Simulation summary

DFT (PBEsol) run on ZrVNb2N4 (space group No. 25) finished: unit-cell volume = 82.29 Å³, number of formula units Z = 1, volume per atom = 10.29 Å³